Computed values

ordered Ga0.25Al0.75N (Pm) by r2SCAN meta-GGA => electron Frohlich coupling 0.654, electron polaron binding 70 meV, electron polaron mass 0.33 m_e, hole Frohlich coupling 1.67, hole polaron binding 182 meV, hole polaron mass 2.6 m_e
Li5MoO5 (C2/m) by r2SCAN meta-GGA => mean field temperature 336 K, Curie Weiss temperature -290 K, magnon bandwidth 271 meV, fastest magnon speed 160 km/s, slowest magnon speed 0.77 km/s
RhCu (Amm2) by r2SCAN meta-GGA => density of states within about 0.2 eV of the Fermi level 1.284 states/eV per atom, Drude plasma energy (mean over directions) 3.413 eV, resistivity times mean free path, ρλ (mean over directions) 10.64 10⁻¹⁶ Ω m²
bismuth antimonate (I4_1/a) by HSE06 hybrid DFT => lowest optical phonon at the zone centre (negative if imaginary) 61.34 cm⁻¹
MgCu2SiTe4 (I-42m), (101) surface plane, terminated by half a layer of Mg, with Te beneath, from the bulk band edges by r2SCAN+rVV10 => surface ionization energy 5.16 eV
Er2HoLi3Te6 (C2/m) by HSE06 hybrid DFT (remark: 4f levels left out) => calculated least direct gap 2.27 eV, calculated band gap with spin-orbit coupling 1.27 eV, calculated least direct gap with spin-orbit coupling 2.15 eV
La2Pt5Cu5 (Pmmm) by r2SCAN meta-GGA => interband ε2 (3 eV) 13, interband ε2 (5 eV) 6.0
Sr2CoB10 (Pbam) by r2SCAN meta-GGA => log moment slope with log volume 1.41, hydrostatic bulk modulus 160 GPa
ZrHf5N5 (C2/m), neutral hafnium-site vacancy (V_Hf) (site 3 of 3), supercell of 33 atoms by HSEsol => density of states within about 0.4 eV of the Fermi level 0.290 states/eV per atom
La6MoS12 (R-3) by PBEsol+DMFT => largest lasting moment of a d shell in the paramagnet 0.122 μB, largest instantaneous moment of a d shell 1.735 μB
GaFe5 (Cmmm) by r2SCAN meta-GGA => shear modulus 59 GPa
NiZr3O (Cmcm), (001) biaxial strain, ε = -3% by PBEsol+DMFT => largest lasting moment of a d shell in the paramagnet 0.026 μB, largest instantaneous moment of a d shell 1.056 μB, mass enhancement of the quasiparticles 1.052
Pt2Sc2O7 (Fd-3m), holes by HSE06 with spin–orbit coupling => highest power factor over relaxation time (300 K) 20 ×10¹⁰ W/(m K² s), highest power factor over relaxation time (600 K) 25 ×10¹⁰ W/(m K² s), highest power factor over relaxation time (900 K) 26 ×10¹⁰ W/(m K² s)
CsRb2Ir3O6 (Cm) by HSE06 hybrid DFT (remark: without LO-TO splitting) => top optical phonon 610 cm⁻¹
SnIn2Sc (P4/mmm) by r2SCAN meta-GGA => shear modulus 18.8 GPa, Young's modulus 51.5 GPa, Poisson ratio 0.37, density 7.02 g/cm³, hydrostatic bulk modulus 65.0 GPa, universal anisotropy index 0.02
Ta3Ni2 (I4/mmm) by EAM (force field) => lowest optical phonon at the zone centre (negative if imaginary) 84.12 cm⁻¹